First-principles data

| Formula | Symmetry | Method | Remark | Result |
|---|---|---|---|---|
| BeSr<sub>2</sub>Sb<sub>2</sub> | Ibam, #72 | r2SCAN+rVV10 | - | conventional cell volume 596.2 Å³; number of atoms in the cell 20 |
| MgAs4 | P21/c | hybrid DFT (HSE06) | - | conventional cell volume (Z = 2) 232.7 Å³; volume per atom 23.27 Å³ |
| NaPd3Hg5 | Amm2 | DFT (r2SCAN) | - | conventional cell volume (36 atoms) 801.4 Å³ |
| W<sub>6</sub>TaTi | Amm2, #38 | SevenNet-0 (machine-learned potential) | - | conventional cell volume (16 atoms) 261.6 Å³ |
| La<sub>2</sub>AsSe | P4/mmm, #123 | PET-OMat-S (machine-learned potential) | - | conventional cell volume 116.0 Å³; number of formula units Z 1 |
| B2 RuAl | Pm-3m | r2SCAN+rVV10 | - | conventional cell volume (2 atoms) 26.45 Å³ |
| PdRuGd<sub>2</sub> | Fm-3m, #225 | DFT (r2SCAN) | - | conventional cell volume 333.8 Å³; number of atoms in the cell 16 |
| AlGa<sub>3</sub>Sb<sub>4</sub> | Pmm2, #25 | DFT (PBEsol) | - | conventional cell volume 229.5 Å³; number of formula units Z 1; volume per atom 28.69 Å³ |
| elemental sulfur | P3<sub>2</sub>21, #154 | MACE-MPA-0+D3(BJ) (machine-learned potential) | - | conventional cell volume (9 atoms) 231.7 Å³ |
| AlPd<sub>6</sub>Co | P4/mmm, #123 | DFT (PBEsol) | not the ground state | conventional cell volume (Z = 1) 111.8 Å³ |
| Zr<sub>6</sub>Se<sub>3</sub>S | Amm2, #38 | r2SCAN+D3(BJ) | - | conventional cell volume 417.5 Å³; number of formula units Z 2; volume per atom 20.87 Å³ |
| AuRh<sub>4</sub>Sb<sub>12</sub> | Im-3, #204 | DFT (r2SCAN) | - | conventional cell volume (34 atoms) 811.6 Å³; volume per atom 23.87 Å³ |